DFT results

## hexagonal Sc₂PBi [P6₃/mmc, #194]
r²SCAN+SOC results
volume: 23 Å³ per atom

## MnRh5Zn6 [Immm]
r2SCAN results
mean Bader charge (Mn): 0.75 e
mean Bader charge (Rh): -0.58 e
mean Bader charge (Zn): 0.36 e

## tetragonal Ga₃ZnBa [I-4m2, #119]
r2SCAN results
formation energy: -0.5 eV per atom

## tetragonal TiLuSi [P4/nmm, #129]
r2SCAN results
volume: 19 Å³ per atom

## triclinic OsLa₆I₁₀ [P-1, #2]
r²SCAN+rVV10 results
elastic constant (C45): 3.2 GPa
elastic constant (C46): -1.0 GPa
elastic constant (C56): -0.4 GPa

## marcasite-type FeP₂, Si on the P site (Si(P)), growth conditions giving the lowest defect formation energy
r²SCAN with HSE06 band edges results
formation energy with Fermi level at valence band top (charge +1): 0.69 eV
formation energy with Fermi level at valence band top (charge 0): 1.10 eV
formation energy with Fermi level at valence band top (charge -1): 1.79 eV

## tetragonal Mn₇Ti₅N₂ [I-4m2, #119]
r2SCAN results
bulk modulus: 114 GPa

## monoclinic ZnGaInO₄ [P2/m, #10], H–vacancy complex (Hᵢ–v(Zn)), alloy with ordered site occupancy
HSE06 results
remark: the host may rearrange around v_Zn–H_i(+2); a lower state of v_Zn–H_i(+2) may be missing; the host may rearrange around v_Zn–H_i(+1)
transition level above valence band (+2/+1): 0.28 eV
transition level below conduction band (+2/+1): 2.70 eV

## Gd7YGa8O24 [Cm], (001) surface
r2SCAN results
surface energy: 1.4 J/m²

## triclinic KCoS₂O₈ [P-1, #2]
HSE06 results
calculated least direct gap: 2.73 eV

## SrIrNiZn [R3m], neutral Ni interstitial, 32-atom cell
TM results
density of states within about 0.4 eV of the Fermi level: 0.713 states/eV per atom

## tetragonal YOF, missing Y atom (v(Y)), growth conditions giving the lowest defect formation energy
r²SCAN with HSE06 band edges results
formation energy with Fermi level at valence band top (charge +3): 1.61 eV
formation energy with Fermi level at valence band top (charge +2): 2.36 eV
formation energy with Fermi level at valence band top (charge 0): 5.23 eV
formation energy with Fermi level at valence band top (charge -2): 8.72 eV
formation energy with Fermi level at valence band top (charge -3): 11.02 eV